formula, space group, theory, B/G ratio, longitudinal wave speed cL [km s⁻¹], transverse acoustic velocity [km s⁻¹], mean sound velocity vm [km s⁻¹], θ_Debye [K], lower limit of lattice thermal conductivity [W/mK]
Na5InO4, #59, DFT-r2SCAN, 2.30, 5.23, 2.75, 3.07, 369, 0.97
TlAlO2, #227, DFT-r2SCAN, 2.84, 4.78, 2.34, 2.63, 311, 0.83
SrMgRu2O8, #164, DFT-r2SCAN, 3.30, 4.66, 2.16, 2.43, 289, 0.79
W(PO4)F, C2/c, r2SCAN+U, 2.81, 4.22, 2.08, 2.33, 292, 0.82